Q: What does DFT (r2SCAN) give for LaTcRhSi₂ (I4̄m2, No. 119)?
A: The enthalpy of formation is -0.9 eV per atom.

Q: What does r2SCAN+rVV10 give for K₂Cd₃Ge₂S₈ (C2, No. 5)?
A: The enthalpy of formation is -0.8 eV per atom.

Q: What does rev-vdW-DF2 give for AgPt₂Zn (I4̄m2, No. 119)?
A: The enthalpy of formation is -0.2 eV per atom.

Task: estimate the DFT (r2SCAN) result for LaEuPd₄P₄ (P4/mmm, No. 123).
Answer: enthalpy of formation -1.0 eV per atom